Simulation summary

Task: estimate the Boltzmann equation in r2SCAN result for HfPa$_{2}$SiN$_{2}$ (space group I4$_{1}$/amd) (temperature: 300).
Answer: mean relative phonon linewidth at 300 K (BTE, r2SCAN) 0.31 % and coherence fraction κ$_{C}$/(κ$_{P}$ + κ$_{C}$) at 300 K from r2SCAN BTE calculations 1.36 %

Q: What does r2SCAN give for barium bismuth oxyborate (space group P2$_{1}$/m) (absolute temperature 300 K)?
A: The wavenumber below which modes carry 50% of the heat in a polycrystal with 100 nm grains is 50 cm⁻¹ and the wavenumber below which modes carry 90% of the heat in a polycrystal with 100 nm grains is 238 cm⁻¹.

Q: What does r2SCAN give for Nb3GaC (space group Cmcm)?
A: The ρ$_{a}$(300 K) is 38 micro-ohm cm, the ρ$_{b}$(300 K) is 85 micro-ohm cm and the resistivity parallel to c at 300 K is 44 micro-ohm cm.

Q: What does r2SCAN+U+rVV10 give for Mn$_{4}$SiO$_{7}$TeCl$_{2}$ (space group P2$_{1}$/m)?
A: The ∂E$_{g}$/∂p is -70.8 meV/GPa, the calculated band gap volume deformation potential is 4.35 eV, the calculated volume deformation potential of the minimum direct band gap is 4.66 eV, the logarithmic derivative of the magnetic moment with respect to volume is 0.05 and the bulk modulus of elasticity is 61.4 GPa.